Computed values

* Rh2VTe6 (space group C2/m): r²SCAN+rVV10 layer ionisation energy 4.97 eV, layer electron affinity 4.84 eV, layer thickness between outermost nuclei 3.50 Å, layer spacing in the crystal 6.49 Å, shortest contact between layers 3.74 Å
* MnSn2I6 (space group P-31m): r²SCAN+U+rVV10 layer ionisation energy 5.90 eV, layer electron affinity 3.39 eV, layer thickness between outermost nuclei 3.53 Å, layer strain when freed 0.0 %, layer spacing in the crystal 6.95 Å, shortest contact between layers 4.16 Å